First-principles data

* Ra2CrPaO6 [Fm-3m]: r2SCAN+U nearest neighbours (Cr–O) 2.04 Å, nearest neighbours (Pa–O) 2.18 Å, nearest neighbours (Ra–O) 2.99 Å
* Sr5Mo2N7 [P-1]: r2SCAN with HSE06 band edges (remark: only lower bounds) p type limit above valence band -0.35 eV, n type limit below conduction band -0.06 eV
* K2NiF4-type dicalcium germanate [I4/mmm, #139], n-type conduction: HSE06+SOC highest power factor over relaxation time (300 K) 2.7 ×10¹⁰ W/(m K² s), highest power factor over relaxation time (600 K) 7.6 ×10¹⁰ W/(m K² s), highest power factor over relaxation time (900 K) 14 ×10¹⁰ W/(m K² s)
* CaBi7Ti6O24 [P1]: r²SCAN electron mass (at 21° from a) 2.5 m_e, electron mass (at 21° from b) 3.3 m_e
* ordered inverse spinel dimagnesium titanate, point defect Cl_O, on the 8d position, fractional coordinates 0.03, 0.26, 0.75: HSE (remark: further charges may be stable) transition level above valence band (+1/0) 4.18 eV, transition level below conduction band (+1/0) 1.05 eV
* alpha-yttrium: r²SCAN mean interband ε2 from 800 to 2500 nm 25
* WNiRu2 [P4/mmm]: r²SCAN elastic constant (C11) 482 GPa, elastic constant (C12) 186 GPa, elastic constant (C13) 258 GPa, elastic constant (C33) 445 GPa, elastic constant (C44) 215 GPa, elastic constant (C66) 201 GPa
* trigonal Mo2SeS3 [P3m1, #156], hole carriers: HSE06+SOC Seebeck coefficient at 300 K (doping 1e+18 per cm³) 461 μV/K, Seebeck coefficient at 300 K (doping 1e+19 per cm³) 266 μV/K, Seebeck coefficient at 300 K (doping 1e+20 per cm³) 98 μV/K, Seebeck coefficient at 300 K (doping 1e+21 per cm³) 33 μV/K
* Ru3IrGa4 [Pmmm]: r²SCAN unscreened plasma energy of free electrons 6.45 eV, least unscreened plasma energy over polarisations 5.88 eV, lowest plasmon 19.71 eV, sunlight absorbed by an opaque piece 39 %, daylight through a 10 nm film 41 %, width of hyperbolic range 0.00 eV
* CrVO4-type thallic phosphate: r²SCAN hole mass (along a) 1.6 m_e, hole mass (along c) 1.7 m_e, hole mass (along b) 2.0 m_e
* wurtzite zinc monoxide: r²SCAN mean Bader basin volume (Zn) 10.5 Å³, mean Bader basin volume (O) 13.1 Å³
* cubic Hf2CuPd [Fm-3m, #225]: HSE calculated band gap 0.00 eV
* monoclinic Mg31Pd2Zr15O64 [Pm, #6]: r²SCAN volume 12.8 Å³/atom
* tetragonal MgHgS2 [P-4m2, #115], temperature: 300: HSE lattice thermal conductivity in its best direction at 300 K by the Boltzmann equation in HSE06 4.11 W/(m K), mean lattice thermal conductivity with one isotope of each element at 300 K by the Boltzmann equation in HSE06 3.54 W/(m K), share of the heat-carrying phonons' scattering that is by four-phonon collisions at 300 K by the Boltzmann equation in HSE06 26.7 %, free path beyond which half of the heat is carried at 300 K by the Boltzmann equation in HSE06 13.7 nm, lattice thermal conductivity along a at 300 K by the Boltzmann equation in HSE06 4.11 W/(m K), lattice thermal conductivity along b at 300 K by the Boltzmann equation in HSE06 4.11 W/(m K)
* hexagonal aluminium monotelluride [P6_3/mmc, #194]: HSE06+D3 calculated band gap 1.12 eV
* tetragonal SbTaO4 [I4_1/a, #88]: MACE-MPA-0+D3(BJ) (machine-learned potential) lowest optical phonon at the zone centre (negative if imaginary) -38.10 cm⁻¹